MgZr2N [R3m] | PET-MAD-S 1.6 (machine-learned potential) | cell volume V (hexagonal axes, Z = 3) 216.7 Å³